1. InAgSbSe₄ (space group Imma): r2SCAN+rVV10 rms vibrational amplitude of silver along a single axis at T = 298 K 0.163 angstrom, rms vibrational amplitude of indium along a single axis at T = 298 K 0.149 angstrom, rms vibrational amplitude of antimony along a single axis at T = 298 K 0.134 angstrom, rms vibrational amplitude of selenium along a single axis at T = 298 K 0.136 angstrom
2. Li₃GdB₂O₆ (space group P2₁/c): r²SCAN rms vibrational amplitude of lithium along a single axis at T = 298 K 0.108 angstrom, rms vibrational amplitude of gadolinium along a single axis at T = 298 K 0.071 angstrom, rms vibrational amplitude of boron along a single axis at T = 298 K 0.078 angstrom, rms vibrational amplitude of oxygen along a single axis at T = 298 K 0.089 angstrom
3. Zr2V3Ru (space group P63/mmc): r²SCAN rms vibrational amplitude of zirconium along a single axis at T = 298 K 0.067 angstrom, rms vibrational amplitude of vanadium along a single axis at T = 298 K 0.073 angstrom, rms vibrational amplitude of ruthenium along a single axis at T = 298 K 0.063 angstrom
4. CaSO4 (space group P6222): r²SCAN rms vibrational amplitude of calcium along a single axis at T = 298 K 0.092 angstrom, rms vibrational amplitude of sulfur along a single axis at T = 298 K 0.087 angstrom, rms vibrational amplitude of oxygen along a single axis at T = 298 K 0.115 angstrom
5. Ba3Sc2H2O5 (space group I4/mmm): r²SCAN rms vibrational amplitude of barium along a single axis at T = 298 K 0.087 angstrom, rms vibrational amplitude of scandium along a single axis at T = 298 K 0.070 angstrom, rms vibrational amplitude of oxygen along a single axis at T = 298 K 0.096 angstrom, rms vibrational amplitude of hydrogen along a single axis at T = 298 K 0.179 angstrom
6. TlYTe2 (space group R-3m): r2SCAN+rVV10 rms vibrational amplitude of thallium along a single axis at T = 298 K 0.151 angstrom, rms vibrational amplitude of yttrium along a single axis at T = 298 K 0.101 angstrom, rms vibrational amplitude of tellurium along a single axis at T = 298 K 0.102 angstrom
7. Ag₄SiO₄ (space group P4₂/n): r²SCAN rms vibrational amplitude of silver along a single axis at T = 298 K 0.139 angstrom, rms vibrational amplitude of silicon along a single axis at T = 298 K 0.104 angstrom, rms vibrational amplitude of oxygen along a single axis at T = 298 K 0.123 angstrom
8. Sr₅Ge₂N₆ (space group C2/c): r²SCAN rms vibrational amplitude of strontium along a single axis at T = 298 K 0.108 angstrom, rms vibrational amplitude of germanium along a single axis at T = 298 K 0.075 angstrom, rms vibrational amplitude of nitrogen along a single axis at T = 298 K 0.101 angstrom
9. Sr5SeS4 (space group C2/m): r2SCAN+rVV10 rms vibrational amplitude of strontium along a single axis at T = 298 K 0.091 angstrom, rms vibrational amplitude of selenium along a single axis at T = 298 K 0.090 angstrom, rms vibrational amplitude of sulfur along a single axis at T = 298 K 0.092 angstrom
10. Hf₂YF₁₁ (space group Ibam): r²SCAN rms vibrational amplitude of yttrium along a single axis at T = 298 K 0.066 angstrom, rms vibrational amplitude of hafnium along a single axis at T = 298 K 0.063 angstrom, rms vibrational amplitude of fluorine along a single axis at T = 298 K 0.129 angstrom
11. Cs2CoF6 (space group Fm-3m): r2SCAN+U rms vibrational amplitude of cesium along a single axis at T = 298 K 0.154 angstrom, rms vibrational amplitude of cobalt along a single axis at T = 298 K 0.135 angstrom, rms vibrational amplitude of fluorine along a single axis at T = 298 K 0.165 angstrom